{"compound": "triclinic C10H11ClN2O2S", "space_group": "P-1", "method": "r2SCAN+rVV10", "avg. Bader charge (C) [e]": 0.38, "avg. Bader charge (H) [e]": 0.14, "avg. Bader charge (O) [e]": -1.20, "avg. Bader charge (N) [e]": -1.32, "avg. Bader charge (S) [e]": 0.01, "avg. Bader charge (Cl) [e]": -0.26}
{"compound": "Cs2Na2USe4", "space_group": "C2/m", "method": "r2SCAN+rVV10", "avg. Bader charge (Cs) [e]": 0.78, "avg. Bader charge (Na) [e]": 0.81, "avg. Bader charge (U) [e]": 2.00, "avg. Bader charge (Se) [e]": -1.29}
{"compound": "monoclinic SrY4S5", "space_group": "C2/m", "method": "r2SCAN", "avg. Bader charge (Sr) [e]": 1.41, "avg. Bader charge (Y) [e]": 1.75, "avg. Bader charge (S) [e]": -1.68}
{"compound": "trigonal SrFePuO6", "space_group": "P-31c", "method": "r2SCAN+U", "avg. Bader charge (Sr) [e]": 1.71, "avg. Bader charge (Fe) [e]": 1.92, "avg. Bader charge (Pu) [e]": 2.75, "avg. Bader charge (O) [e]": -1.06}
{"compound": "tetragonal Cs2PtI2Cl4", "space_group": "I4/mmm", "method": "r2SCAN+rVV10", "avg. Bader charge (Cs) [e]": 0.87, "avg. Bader charge (Pt) [e]": 0.65, "avg. Bader charge (I) [e]": -0.12, "avg. Bader charge (Cl) [e]": -0.54}
{"compound": "monoclinic CuRhAsO6", "space_group": "Cc", "method": "r2SCAN+U", "avg. Bader charge (Cu) [e]": 1.36, "avg. Bader charge (Rh) [e]": 1.78, "avg. Bader charge (As) [e]": 2.84, "avg. Bader charge (O) [e]": -0.99}
{"compound": "trigonal Mo2TeSeS2", "space_group": "P3m1", "method": "r2SCAN+rVV10", "avg. Bader charge (Mo) [e]": 1.08, "avg. Bader charge (Te) [e]": -0.26, "avg. Bader charge (Se) [e]": -0.53, "avg. Bader charge (S) [e]": -0.69}
{"compound": "Li3La3InSi2", "space_group": "P-62m", "method": "r2SCAN", "avg. Bader charge (Li) [e]": 0.85, "avg. Bader charge (La) [e]": 1.35, "avg. Bader charge (In) [e]": -2.26, "avg. Bader charge (Si) [e]": -2.17}
{"compound": "monoclinic C4H18Ca2Cl4O8", "space_group": "P2_1/c", "method": "r2SCAN+rVV10", "avg. Bader charge (Ca) [e]": 1.65, "avg. Bader charge (H) [e]": 0.42, "avg. Bader charge (C) [e]": 0.49, "avg. Bader charge (O) [e]": -1.22, "avg. Bader charge (Cl) [e]": -0.77}
{"compound": "tetragonal Mg4AuGa", "space_group": "P4/mmm", "method": "r2SCAN", "avg. Bader charge (Mg) [e]": 1.46, "avg. Bader charge (Au) [e]": -3.01, "avg. Bader charge (Ga) [e]": -2.84}
{"compound": "TlIn5S8", "space_group": "Cm", "method": "r2SCAN", "avg. Bader charge (Tl) [e]": 0.70, "avg. Bader charge (In) [e]": 1.42, "avg. Bader charge (S) [e]": -0.97}
{"compound": "triclinic C16H12BrN3S", "space_group": "P-1", "method": "r2SCAN+rVV10", "avg. Bader charge (C) [e]": 0.13, "avg. Bader charge (N) [e]": -1.32, "avg. Bader charge (S) [e]": 1.45, "avg. Bader charge (Br) [e]": -0.07}
{"compound": "hexagonal Nb4GeC2N", "space_group": "P-6m2", "method": "r2SCAN", "avg. Bader charge (Nb) [e]": 1.58, "avg. Bader charge (Ge) [e]": -0.87, "avg. Bader charge (C) [e]": -1.90, "avg. Bader charge (N) [e]": -1.66}
{"compound": "LaScPd2", "space_group": "R-3m", "method": "r2SCAN", "avg. Bader charge (La) [e]": 1.45, "avg. Bader charge (Sc) [e]": 1.49, "avg. Bader charge (Pd) [e]": -1.47}
{"compound": "orthorhombic LaYMg", "space_group": "Cmcm", "method": "r2SCAN", "avg. Bader charge (La) [e]": 0.14, "avg. Bader charge (Y) [e]": 0.61, "avg. Bader charge (Mg) [e]": -0.76}
{"compound": "monoclinic TlBeGaBr4", "space_group": "P2_1/m", "method": "r2SCAN+rVV10", "avg. Bader charge (Tl) [e]": 0.72, "avg. Bader charge (Be) [e]": 1.68, "avg. Bader charge (Ga) [e]": 0.70, "avg. Bader charge (Br) [e]": -0.78}